{"compound": "MoVTlCl6", "space_group": "P3m1", "method": "r²SCAN+U", "volume of the conventional unit cell (Z = 1) [Å³]": 272.9}
{"compound": "Fe5Ta3", "space_group": "R32", "method": "MACE-MPA-0 (machine-learned potential)", "volume of the conventional unit cell (hexagonal axes) [Å³]": 326.3, "number of atoms in the cell": 24}
{"compound": "CsCl-type nickel monoaluminide", "method": "r²SCAN", "volume of the conventional unit cell (2 atoms) [Å³]": 23.48}
{"compound": "V7N9", "space_group": "P-31m", "method": "r²SCAN", "volume of the conventional unit cell [Å³]": 148.6, "number of formula units Z": 1}
{"compound": "Al8AuPd7", "space_group": "Cm", "method": "PBEsol", "volume of the conventional unit cell [Å³]": 490.5, "number of formula units Z": 2}
{"compound": "NbVCl6", "space_group": "P-31m", "method": "r²SCAN+rVV10", "volume of the conventional unit cell (Z = 1) [Å³]": 193.6}
{"compound": "ordered Ba0.5Sr0.5O2", "space_group": "C2/m", "method": "r²SCAN0", "volume of the conventional unit cell [Å³]": 182.2, "number of atoms in the cell": 12, "volume per atom [Å³]": 15.18}
{"compound": "MnGaSn", "space_group": "I4/mmm", "method": "r²SCAN", "volume of the conventional unit cell (12 atoms) [Å³]": 226.8, "volume per atom [Å³]": 18.90}
{"compound": "Ga2NaH7", "space_group": "C2", "method": "r²SCAN", "volume of the conventional unit cell [Å³]": 287.4, "number of formula units Z": 2}
{"compound": "alpha-pentatantalum trisilicide", "space_group": "I4/mcm", "method": "r²SCAN", "volume of the conventional unit cell (32 atoms) [Å³]": 505.0}
{"compound": "BaCuBi", "space_group": "P63/mmc", "method": "WC", "volume of the conventional unit cell [Å³]": 176.6, "number of formula units Z": 2}
{"compound": "Fe3Mn", "space_group": "P2/m", "method": "PBE", "volume of the conventional unit cell (4 atoms) [Å³]": 45.34}
{"compound": "Ca7TiN6", "space_group": "Ibam", "method": "r²SCAN", "volume of the conventional unit cell (Z = 4) [Å³]": 916.2}
{"compound": "elemental phosphorus (P)", "space_group": "P2/m", "method": "rVV10", "volume of the conventional unit cell (4 atoms) [Å³]": 83.39}
{"compound": "Ta3ScN6", "space_group": "P6_322", "method": "r²SCAN", "volume of the conventional unit cell (20 atoms) [Å³]": 253.4}
{"compound": "GaScO2Se", "space_group": "P4mm", "method": "PBEsol", "volume of the conventional unit cell [Å³]": 74.50, "number of formula units Z": 1, "volume per atom [Å³]": 14.90}
{"compound": "Ti7ZrSi8", "space_group": "Pmmm", "method": "PBEsol", "volume of the conventional unit cell [Å³]": 232.4, "number of formula units Z": 1, "volume per atom [Å³]": 14.52}
{"compound": "AgGaSe2", "space_group": "P42/m", "method": "HSE06", "volume of the conventional unit cell [Å³]": 276.0, "number of formula units Z": 2}
{"compound": "BiTl2Sr", "space_group": "P4mm", "method": "r²SCAN", "volume of the conventional unit cell [Å³]": 131.5, "number of atoms in the cell": 4, "volume per atom [Å³]": 32.87}
{"compound": "trigonal tellurium", "method": "LDA", "volume of the conventional unit cell [Å³]": 93.14, "number of atoms in the cell": 3, "volume per atom [Å³]": 31.05}
{"compound": "Rb2LiMoCl6", "space_group": "P-3m1", "method": "r²SCAN+U+rVV10", "volume of the conventional unit cell (Z = 1) [Å³]": 255.0}
{"compound": "SnSi3", "space_group": "Cmcm", "method": "LDA", "volume of the conventional unit cell [Å³]": 360.4, "number of formula units Z": 4}
{"compound": "orthorhombic CaTiO3", "space_group": "Pnma", "method": "PBEsol", "volume of the conventional unit cell [Å³]": 221.1, "number of atoms in the cell": 20}
{"compound": "Sc2MgO4", "space_group": "Fd-3m", "method": "HSE06", "volume of the conventional unit cell (56 atoms) [Å³]": 668.1}
{"compound": "BaTeBr6", "space_group": "C2/m", "method": "PBEsol", "volume of the conventional unit cell [Å³]": 569.1, "number of atoms in the cell": 16}
{"compound": "Tl2MgO2", "space_group": "R-3m", "method": "HSE06+D3(BJ)", "volume of the conventional unit cell (hexagonal axes, 15 atoms) [Å³]": 239.0, "volume per atom [Å³]": 15.93}
{"compound": "GaCu2ScO4", "space_group": "P-3m1", "method": "PET-OMat-S (machine-learned potential)", "volume of the conventional unit cell (Z = 1) [Å³]": 98.06}
{"compound": "Pb2SSe", "space_group": "R-3m", "method": "PBEsol", "volume of the conventional unit cell (hexagonal axes) [Å³]": 324.4, "number of formula units Z": 3, "volume per atom [Å³]": 27.04}
{"compound": "FeCu3Se4", "space_group": "P-43m", "method": "r²SCAN", "volume of the conventional unit cell [Å³]": 168.9, "number of formula units Z": 1}
{"compound": "FeMn2Ge", "space_group": "P4/mmm", "method": "vdW-DF-cx", "volume of the conventional unit cell (4 atoms) [Å³]": 47.19, "volume per atom [Å³]": 11.80}
{"compound": "Pd5SrP3", "space_group": "Cmcm", "method": "r²SCAN", "volume of the conventional unit cell [Å³]": 612.0, "number of atoms in the cell": 36}
{"compound": "CaPtCdSn", "space_group": "Amm2", "method": "MACE-MPA-0 (machine-learned potential)", "volume of the conventional unit cell [Å³]": 365.0, "number of formula units Z": 4}